Computed values

## monoclinic SnH$_{4}$ in C2/c, monoclinic
optPBE-vdW results
unit cell volume: 331.1 Å³
number of atoms in the cell: 20

## SrLaON in P4/mmm
hybrid DFT (HSE06) results
unit cell volume: 71.36 Å³
number of atoms in the cell: 4
volume per atom: 17.84 Å³